1. Fe2Mo2O9 (I4/m): r2SCAN+U magnetic moment 0.00 μB/formula unit
2. NiFeTe (P-3m1): r2SCAN+rVV10 (remark: doubtful: differences from other cells or methods may come from unequal k-meshes, smearings or other settings) net magnetic moment per f.u. 3.26 μ_B
3. TlLi3 (Fm-3m): r2SCAN meta-GGA net moment per formula unit 0.00 μB
4. NiSc2Si (P21/m): DFT (PBE) total magnetic moment per formula unit 0.00 μB
5. pyrite-type nickel disulfide: revTPSS (remark: in its own antiferromagnetic order) total magnetic moment per formula unit 0.00 μB
6. HfGa2S4 (P3m1): r2SCAN+rVV10 total spin moment per formula unit 0.00 μB
7. YCoIn5 (P4/mmm): r2SCAN meta-GGA net magnetic moment 0.00 μB per formula unit
8. MnNiF6 (R-3): r2SCAN+U magnetic moment per formula unit 5.00 μB
9. Ga2NiCo (P4/mmm): r2SCAN meta-GGA magnetic moment 0.87 μB/formula unit
10. RbTlUBr6 (P-31c): r2SCAN+U net magnetic moment 2.00 μB per formula unit
11. HfNiBeS4 (P4122): r2SCAN+rVV10 magnetic moment 0.00 μB per formula unit
12. barium manganese fluoride (Cmc21): r2SCAN+U magnetic moment 0.00 μB per formula unit
13. Ho8Ir24B5 (R-3m): r2SCAN meta-GGA (remark: 4f moments left out) magnetic moment 0.00 μB per formula unit
14. CoFe4Si (P3m1): r2SCAN meta-GGA total magnetic moment per formula unit 11.35 μB
15. CoPt2IrTe6 (R3m): DFT (PBEsol) net magnetic moment 0.00 μB per formula unit
16. IrLa2As (R-3m): r2SCAN+rVV10 net moment 0.00 μB/formula unit
17. Cu2NiO2 (C2/c): r2SCAN+U total magnetic moment 0.00 μB/formula unit
18. Y6MnBi2 (P-62m): r2SCAN+rVV10 net magnetic moment 1.33 μB/formula unit
19. RhCoSb2 (Pnnm): r2SCAN meta-GGA net moment 0.00 μB/formula unit
20. VSn3S7Se (P3m1): rVV10 (remark: another spin order may be lower) net magnetic moment 1.01 μB per formula unit
21. Co2Fe7 (P-3m1): r2SCAN meta-GGA total magnetic moment 22.07 μB per formula unit
22. Al3Ni2Y (Cmcm): r2SCAN meta-GGA net moment per formula unit 0.00 μB
23. Sc2YTiO6 (R32): SCAN (remark: another spin order may be lower) net magnetic moment per f.u. 1.0 μ_B
24. Ba2Nb5O9 (P4/mmm): r2SCAN meta-GGA magnetic moment 0.00 μB/formula unit
25. WAlSi2 (P42/mnm): r2SCAN meta-GGA total magnetic moment 0.00 μB/formula unit
26. Zn4HgCl6 (P-4m2): r2SCAN meta-GGA net moment 0.00 μB/formula unit
27. Rb5C6 (C2221): r2SCAN+rVV10 net magnetic moment 0.00 μB per formula unit
28. HoCO2N (Cc): r2SCAN meta-GGA (remark: 4f moments left out) total magnetic moment 0.00 μB/formula unit
29. CrCaF6 (R-3): PBEsol+SOC magnetic moment per formula unit 2.00 μB
30. OsAs4 (C2221): r2SCAN meta-GGA net moment per formula unit 0.00 μB
31. strontium iron niobate (Fm-3m): DFT (PBEsol) (remark: other calculations of this phase find no net moment) total magnetic moment 4.18 μB per formula unit
32. PtScP (P-6m2): r2SCAN meta-GGA magnetic moment per formula unit 0.00 μB